DFT results

Within r²SCAN+rVV10, PbSe (Cm) (at 300 K) is found to have a cubic force at classical thermal amplitudes (% of harmonic) of 23, a percent of heat-carrying phonon scattering due to four-phonon processes of 12 and a Wigner coherence term as a percentage of total κ_L of 11.

BaCa₄Te₅ (C2/m) (at 600 K) was studied in r²SCAN+rVV10, where its cubic force at classical thermal amplitudes (% of harmonic) equals 27, its percent of heat-carrying phonon scattering due to four-phonon processes equals 14 and its Wigner coherence term as a percentage of total κ_L equals 10.

InGa7As8 (F-43m) (at 300 K) was studied in DFT-r2SCAN, where its cubic force at classical thermal amplitudes (% of harmonic) equals 16 and its percent of heat-carrying phonon scattering due to four-phonon processes equals 10.

LiMoRuGa (F-43m) (at 600 K) was studied in DFT-r2SCAN, where its cubic force at classical thermal amplitudes (% of harmonic) equals 17, its percent of heat-carrying phonon scattering due to four-phonon processes equals 16 and its Wigner coherence term as a percentage of total κ_L equals 2.